First-principles data

formula & symmetry & case & functional & result & measured \\
\hline
zircon-type YAsO$_{4}$ & I4$_{1}$/amd, #141 & - & DFT-PBEsol & m$_{e}$* 0.47 m_0 & - \\
NiAs-type NiS & - & - & DFT (LDA) & mean density of states in a window of roughly ±0.2 eV centred on E$_{F}$ 0.594 states/eV per atom; average electron speed at the Fermi level 3.664 10⁵ m/s & - \\
Cu3Mo2Cl9 & P1 & - & r²SCAN+rVV10 & mass per unit volume 3.94 g/cm³; energy relative to competing phases 21 meV atom⁻¹; E$_{coh}$ 3.56 eV/atom & - \\
TiZrSnSiO8 & P-1 & - & MACE-MPA-0 (machine-learned potential) & formation energy from the elements -2.70 eV/atom & - \\
MnF$_{2}$ & Fd-3m, #227 & - & r²SCAN+U & largest local moment 4.08 μB; saturation magnetic polarisation J$_{s}$ 0.00 T; E(lowest non-FM order) − E(FM) -29.6 meV per magnetic atom & MnF2 (rutile, P42/mnm): ordered moment = 5 μB (for Mn) \\
ErLiS$_{2}$ & R-3m, #166 & - & rev-vdW-DF2 & mass per unit volume 5.02 g/cm³; energy relative to competing phases 25 meV atom⁻¹ & - \\
Au$_{5}$Na$_{3}$Si$_{2}$ & P-3m1, #164 & - & DFT-r2SCAN & mass per unit volume 8.12 g/cm³; energy relative to competing phases 94 meV atom⁻¹; E$_{coh}$ 3.20 eV/atom; Fermi-level density of states 0.23 per eV per atom & - \\
orthorhombic SiS2 & Ibam & +2.4% uniaxial strain along [100] & HSEsol & theoretical minimum direct energy gap 4.062 eV & - \\